Ba8P4OH2 (space group #139) was studied in DFT (PBEsol), where its cell volume (Z = 2) equals 856.3 Å³.